Simulation summary

formula, space group, theory, V/N [Å³ per atom]
NaMg4Pd5, P4/mmm, r2SCAN meta-GGA, 16
PtCu5, P2/m, r2SCAN+rVV10, 12
HfV2O4(OH)2, Pnma, r2SCAN+U, 10
Cs2Mo3O10, C2/c, r2SCAN meta-GGA, 20